Q: What does r2SCAN+rVV10 give for Rh(100)/SnS monolayer (remark: the sheet didn't stay whole)?
A: The unrelaxed work of separation is 2.711 J/m², the spacing is 2.011 Å, the work function of the contact is 5.201 eV and the change of vacuum level on adding the sheet is -1.421 eV.

Task: estimate the DD-RSH-CAM result for a S-for-P substitution in LaSi2P6 in Cmc2_1 (Wyck. 8b, frac. coords. 0.21 0.12 0.04) (remark: further charges may be stable).
Answer: transition level above valence band (+1/-1) 1.28 eV and transition level below conduction band (+1/-1) 0.15 eV

Q: What does DFT (r2SCAN) give for Y2Fe2C3 in C2/m?
A: The states at the Fermi level is 0.40 per eV per atom.

Task: estimate the hybrid DFT (HSE06) result for the C–vacancy pair moving on the O sublattice in ZrSiO4 in I4_1/amd (zircon-type, q = 0) (remark: In r2SCAN a form with the empty site further from the guest, or the host further rearranged, lies up to 0.8 eV below the lowest compact form).
Answer: migration barrier (along [1 0 0]) 1.88 eV

Task: estimate the r2SCAN+U result for CoFeP2O8 in P2_1/m.
Answer: gap slope with pressure 9.7 meV/GPa, calculated gap slope with log volume -0.58 eV, calculated least direct gap slope with log volume -0.58 eV, log moment slope with log volume 0.04 and hydrostatic bulk modulus 60.2 GPa

Task: estimate the r2SCAN+rVV10 result for C2H6N2O in P212121.
Answer: energy above hull 244 meV/atom, cohesive energy 4.06 eV/atom and density 1.39 g/cm³

Task: estimate the DFT (r2SCAN) result for K8SnSb4 in Fd-3m.
Answer: density 2.79 g/cm³, energy above competing phases -32 meV/atom and cohesive energy 2.15 eV/atom

Task: estimate the DFT (r2SCAN) result for Au3Zr2 in P4/nmm.
Answer: log moment slope with log volume 1.82 and hydrostatic bulk modulus 150 GPa

Q: What does DFT (r2SCAN) give for the K/CdS(000-1) interface?
A: The interface energy is -1.93 J/m².

Q: What does r2SCAN+rVV10 give for VLiCs2S4 in Fddd?
A: The vibrational free energy (50 K) is 37 meV/atom, the vibrational free energy (100 K) is 31 meV/atom, the vibrational free energy (200 K) is 9 meV/atom, the vibrational free energy (298 K) is -24 meV/atom, the vibrational free energy (600 K) is -163 meV/atom and the vibrational free energy (1000 K) is -407 meV/atom.

Task: estimate the r2SCAN with HSE06 band edges result for a missing Zr atom in c-Zr3N4 in I-43d (remark: further charges may be stable).
Answer: zero phonon line (hole capture at charge +1) 0.80 eV, relaxation energy (hole capture at charge +1) 0.48 eV, mean phonon energy (hole capture at charge +1) 81 meV, lower bound on the Huang Rhys factor (hole capture at charge +1) 6.0 and classical barrier to nonradiative capture (hole capture at charge +1) 0.05 eV

Task: estimate the DFT (r2SCAN) result for BaS2 in C2/c.
Answer: magnetic moment 0.00 μB/atom

Q: What does DFT (r2SCAN) give for Pd3Si in P4_2/n?
A: The magnetic moment is 0.00 μB/atom.

Task: estimate the G0W0 from r2SCAN+U result for ilmenite TiCoO3 (based on the r²SCAN + U crystal structure).
Answer: calculated least direct gap 3.29 eV

Task: estimate the DFT (r2SCAN) result for Al2CdSeS3 in P1.
Answer: volume 23.6 Å³/atom

Task: estimate the DFT (r2SCAN) result for ZnS in P3m1.
Answer: electron effective mass 0.20 m_e
When ZnS (phase not stated) is measured, the electron mass is 0.28 m_e (at Γ).